First-principles data

At the r2SCAN level, Nb5 P6 Ta1 [Amm2] (biaxial ε_∥ = -3%, (100) plane) shows a maximum first-shell Nb–neighbour separation r_max of 2.524 Å and an out-of-plane strain ε_⊥ for the (100) orientation of 2.182 %.